C6Cr21Fe2 (space group Fm-3m, #225) by r2SCAN → log moment slope with log volume 3.81, hydrostatic bulk modulus 236 GPa
SSeZr (space group P21/m, #11) by GW (G0W0@PBE) → calculated band gap 1.34 eV [observed: SSeZr (P-3m1): band gap = 1.46 eV (single crystal, n-type, approximate)]